Calculated properties

HSE06 + spin-orbit coupling predicts that electrons as charge carriers in Be(H₂PO₂)₂ (space group P4₁2₁2) has a Seebeck coefficient at 600 K and a carrier concentration of 1e+18 cm⁻³ of -741 uV/K, a Seebeck coefficient at 600 K and a carrier concentration of 1e+19 cm⁻³ of -543 uV/K, a Seebeck coefficient at 600 K and a carrier concentration of 1e+20 cm⁻³ of -346 uV/K and a Seebeck coefficient at 600 K and a carrier concentration of 1e+21 cm⁻³ of -164 uV/K.
WC predicts that ordered Ba₀.₂₅Ca₀.₇₅O (space group Pm-3m) (on the lattice of SrCa3O4) has a G_Hill of 71.27 GPa, a Young's modulus (Voigt–Reuss–Hill average) of 184.1 GPa, an elastic constant C11 of 292.9 GPa, an elastic constant C12 of 74.15 GPa and an elastic constant C44 of 53.14 GPa.
r2SCAN gives AgHfF₅ (space group Immm) a CBM effective mass of 0.65 m_0.
r2SCAN gives RbNaMo₃O₁₀ (space group Pnma) an E_hull of 4 meV/atom, a cohesion energy of 5.33 eV/atom and a density ρ of 4.12 g/cm3.
r2SCAN predicts that MgTa₄Ir₅ (space group P4/mmm) has an electronic density of states N(EF) with SO coupling of 0.76 per eV per atom and a cohesive energy Ec including the spin-orbit interaction of 6.99 eV/atom.
r2SCAN predicts that the (150) face of Bi₂OS₂ (space group Cmc2₁) (top layer a half layer of O₂S₂, then Bi, from the bulk band edges) has a conduction band minimum below the vacuum level of 3.56 eV.
r²SCAN with HSE06 band edges gives N on Ga's site in Mg2GaPN4 (space group Pmn21) an ε(+1/+2) − Ev of 0.77 eV, an Ec − ε(+1/+2) of 3.28 eV, an ε(0/+1) − Ev of 0.92 eV, an Ec − ε(0/+1) of 3.13 eV, an ε(−1/0) − Ev of 2.13 eV and an Ec − ε(−1/0) of 1.92 eV.
MACE-MPA-0 (machine-learned potential) gives SrHN (space group Cmcm) a volume per atom of 15.3 Å^3/atom.
r2SCAN gives Ni₆Ge₆P (space group Pmn2₁) a density ρ of 7.49 g/cm3, a decomposition energy ΔEd (compound minus competing phases) of 46 meV/atom, a cohesion energy of 4.42 eV/atom and a density of states at the Fermi level of 0.31 per eV per atom.
r²SCAN+rVV10 predicts that Zn₃₄.₄Sn₈.₁Ga₂.₇O₅₄.₈ glass (remark: a learned potential made the glass) has a density ρ of 5.84 g/cm3.
r²SCAN+rVV10 gives In₂₄.₆Zn₁₉.₃O₅₆.₁ glass (remark: a learned potential made the glass) a harmonic specific heat at 500 K of 0.460 J/(g K) and a harmonic specific heat at 600 K of 0.471 J/(g K).
r²SCAN shifted to the HSE06 gap predicts that SmTiO₃Cl (space group C2/m) (remark: 4f levels left out) has an optical absorption edge at 1 μm⁻¹ (direct transitions only) of 5.00 eV, a calculated absorption onset relative to the band gap of 0.02 eV, an optical absorption edge at 10 μm⁻¹ (direct transitions only) of 5.37 eV, an α at 589 nm (direct transitions only) of 0.00 per μm and an ideal solar cell efficiency for a 0.5 μm thick absorber with direct absorption only of 0.0 %.